DFT results

crystal; space group; lab value; functional; energy above the convex hull [meV per atom]; cohesive energy per atom [eV/atom]; density [g cm⁻³]
GeIn₂Li₂Se₆; Cc; density = 4.642 g/cm³ (monoclinic, X-ray density); r2SCAN+rVV10; 5; 3.44; 4.63